r2SCAN meta-GGA predicts that Sn₂Ir₃O₁₀ (No. 65) has a volume of the conventional unit cell (Z = 4) of 672.0 Å³.

DFT (PBEsol) predicts that MgTaO₂ (No. 12) (remark: doubtful: it relaxed to a cell whose proportions differ from the given one's by over 8%) has a unit cell volume (Z = 2) of 79.15 Å³.

r²SCAN+rVV10 gives FrFeSe2 (C2/c) a conventional cell volume (Z = 4) of 529.1 Å³ and a volume per atom of 33.07 Å³.

DFT (PBE) gives AuZn (P63/mmc) a volume of the conventional unit cell of 74.72 Å³ and a number of formula units Z of 2.

r2SCAN meta-GGA predicts that LuGa₂Al₂ (No. 139) has a unit cell volume of 183.2 Å³, a number of formula units Z of 2 and a volume per atom of 18.32 Å³.

DFT (PBE) predicts that YSc₂InN₄ (No. 119) has a unit-cell volume of 203.8 Å³ and a number of atoms in the cell of 16.

PET-MAD-S 1.6 (machine-learned potential) gives Y6InGaC2 (Fm-3m) a conventional cell volume (40 atoms) of 929.6 Å³.

optB86b-vdW predicts that rock-salt ZnTe has a volume of the conventional unit cell (Z = 4) of 187.9 Å³.

DFT (PBE) predicts that HfSiO₄ (No. 216) has a cell volume V of 555.1 Å³, a number of atoms in the cell of 24 and a volume per atom of 23.13 Å³.

DFT (PBEsol) predicts that Hf₃S (No. 182) has a unit cell volume of 161.3 Å³, a number of atoms in the cell of 8 and a volume per atom of 20.16 Å³.

CHGNet 0.3.0 (machine-learned potential) predicts that Ta₃W (No. 10) has a volume of the conventional unit cell of 70.67 Å³, a number of formula units Z of 1 and a volume per atom of 17.67 Å³.

r2SCAN meta-GGA predicts that La₄ZnGa₂ (No. 166) has a conventional cell volume (hexagonal axes) of 617.4 Å³, a number of atoms in the cell of 21 and a volume per atom of 29.40 Å³.

HISS gives ScIn₂Te₂S₂ (No. 8) a cell volume of 378.1 Å³ and a number of formula units Z of 2.

SevenNet-0 (machine-learned potential) predicts that Ga₃N₂Sb (No. 8) (remark: doubtful: it relaxed to a cell whose proportions differ from the given one's by over 8%) has a conventional cell volume (Z = 4) of 412.7 Å³.

DFT (PBEsol) predicts that stannite Cu₂HgSnS₄ has a unit-cell volume of 333.2 Å³ and a number of formula units Z of 2.

DFT (PBEsol) predicts that B₇As₂Sb₅ (No. 160) has a unit cell volume (hexagonal axes) of 697.4 Å³ and a number of formula units Z of 3.

HSE06 hybrid DFT predicts that LaPdCuCd (R3m) has a unit cell volume (hexagonal axes, 12 atoms) of 263.5 Å³.

rigid-ion Morse (force field) predicts that Sn₂GeSiO₈ (No. 47) has a unit cell volume of 125.1 Å³ and a number of formula units Z of 1.

rVV10 gives TiZr₃SSe₇ (No. 156) a unit-cell volume of 297.4 Å³ and a number of formula units Z of 1.

DFT (PBEsol) gives pyrite-type CdSe₂ a unit cell volume of 289.1 Å³ and a number of formula units Z of 4.

r2SCAN meta-GGA gives TlTiF5 (Imma) a cell volume V (28 atoms) of 482.7 Å³ and a volume per atom of 17.24 Å³.

DFT (PBEsol) gives Rb₂TlAs (No. 38) a cell volume (Z = 2) of 310.8 Å³.

DFT (PBE) predicts that SrSnNbTiO₆ (No. 216) has a cell volume V (40 atoms) of 514.1 Å³.

PET-OMAD-S (machine-learned potential) predicts that BeZnS₂ (No. 115) has a volume of the unit cell (Z = 1) of 66.28 Å³ and a volume per atom of 16.57 Å³.

DFT (PBE) gives Ag₁₂AlSiSb₂ (No. 42) a cell volume of 1199 Å³ and a number of atoms in the cell of 64.

r²SCAN+rVV10 predicts that padmaite (BiPdSe) has a unit cell volume of 270.0 Å³ and a number of atoms in the cell of 12.

DFT (PBEsol) gives CuIrNi₂Al₄ (No. 25) a unit-cell volume of 99.79 Å³, a number of atoms in the cell of 8 and a volume per atom of 12.47 Å³.

PET-OMat-S (machine-learned potential) gives CeOBiS2 (P4/nmm) a volume of the conventional unit cell of 221.5 Å³ and a number of formula units Z of 2.

r2SCAN meta-GGA gives Ba₂AuIn₃Ga₄ (No. 115) a unit-cell volume of 253.2 Å³ and a number of formula units Z of 1.

DFT (PBE) gives B₃AsSb₂ (No. 119) a volume of the unit cell of 206.2 Å³, a number of formula units Z of 2 and a volume per atom of 17.18 Å³.

r2SCAN meta-GGA predicts that CrCoRh (Cmcm) has a unit cell volume of 152.9 Å³ and a number of atoms in the cell of 12.

PET-OMat-S (machine-learned potential) predicts that InBBi₂ (No. 160) has a cell volume (hexagonal axes, 12 atoms) of 339.1 Å³.